GaNi5S (P4/mmm, No. 123) was studied in DFT (r2SCAN), where its G-modulus equals 73.9 GPa, its Young modulus equals 197 GPa, its lateral contraction ratio ν equals 0.33, its mass per unit volume equals 8.29 g/cc, its bulk modulus (K) equals 194 GPa and its A^U equals 0.20.
Within DFT (r2SCAN), InMnSe3Zr (Cmcm, No. 63) is found to have a G-modulus of 18.4 GPa, a Young modulus of 46.5 GPa, a lateral contraction ratio ν of 0.26, a mass per unit volume of 5.68 g/cc, a bulk modulus (K) of 29.3 GPa and an A^U of 1.9.